DFT results

* SrSnS₃ (Pnma, orthorhombic), antimony dopant on a tin site (Sb_Sn): HSE (1+/0) donor level above the valence band 0.99 eV, (1+/0) donor level below the conduction band 0.62 eV, (0/1-) acceptor level above the valence band 1.07 eV, (0/1-) acceptor level below the conduction band 0.54 eV
* Cu₂CdSiSeS₃ (Cm, monoclinic): r²SCAN bulk modulus K 78 GPa